First-principles data

## LuTaCl8 in P2
PBE+D3(BJ) results
volume of the conventional unit cell (10 atoms): 272.6 Å³

## Mg2O5Zn3 in Imm2, orthorhombic
SevenNet-0 (machine-learned potential) results
volume of the conventional unit cell: 247.6 Å³
number of atoms in the cell: 20

## PdTa2V6 in Immm, orthorhombic
HSE06 results
volume of the conventional unit cell (Z = 2): 257.6 Å³

## Cd2Te3Zn in P3m1, trigonal
OFR2 results
volume of the conventional unit cell: 192.4 Å³
number of atoms in the cell: 6

## Pd4GaSi in Pnma
r2SCAN results
volume of the conventional unit cell (24 atoms): 349.7 Å³
volume per atom: 14.57 Å³

## Ba3C3N3Rh in P6_3/m, hexagonal
PET-OMat-S (machine-learned potential) results
volume of the conventional unit cell (Z = 2): 446.3 Å³

## NaAu(SH)2 in P-1
r²SCAN+rVV10 results
volume of the conventional unit cell: 111.7 Å³
number of atoms in the cell: 6
volume per atom: 18.62 Å³

## AlTi4 in I4/mmm, tetragonal
PBEsol results
volume of the conventional unit cell (Z = 2): 164.0 Å³

## α-lead dioxide
r²SCAN+rVV10 results
volume of the conventional unit cell (Z = 4): 162.2 Å³

## Co4GeMn4Si3 in Pm, monoclinic
r2SCAN results
volume of the conventional unit cell: 147.0 Å³
number of formula units Z: 1
volume per atom: 12.25 Å³

## Sc4Ni8Pt8Zn3Au in Fmm2
PET-OMat-S (machine-learned potential) results
volume of the conventional unit cell: 1444 Å³
number of formula units Z: 4

## AlTa in Cmmm, orthorhombic
revTPSS results
volume of the conventional unit cell (4 atoms): 65.56 Å³
volume per atom: 16.39 Å³

## Ni4Rh in I4/m, tetragonal
SevenNet-0 (machine-learned potential) results
volume of the conventional unit cell (10 atoms): 115.6 Å³

## CsNdO2 in R-3m, rhombohedral
SevenNet-l3i5 (machine-learned potential) results
volume of the conventional unit cell (hexagonal axes, Z = 3): 248.6 Å³
volume per atom: 20.72 Å³

## BaBiSbO4 in C2/m
MACE-MPA-0+D3(BJ) (machine-learned potential) results
volume of the conventional unit cell (Z = 4): 588.5 Å³

## Ge5Si in P3m1, trigonal
PBEsol results
volume of the conventional unit cell (6 atoms): 134.6 Å³
volume per atom: 22.44 Å³